Calculated properties

Q: What does DFT-r2SCAN give for Hf$_{4}$C$_{3}$ (R$\bar{3}$m, no. 166)?
A: The molar heat capacity at constant volume at 50 K is 30.1 J/(mol K), the molar heat capacity at constant volume at 100 K is 71.4 J/(mol K), the molar heat capacity at constant volume at 200 K is 112.7 J/(mol K), the molar heat capacity at constant volume at 298 K is 137.2 J/(mol K), the molar heat capacity at constant volume at 600 K is 163.1 J/(mol K) and the molar heat capacity at constant volume at 1000 K is 170.1 J/(mol K).